Computed values

1. hexagonal Al3Y4 (P6/mmm): r2SCAN unit cell volume (Z = 1) 171.3 Å³
2. tetragonal SnHf2 (I4/mmm): r2SCAN+rVV10 volume of the unit cell 128.5 Å³, number of atoms in the cell 6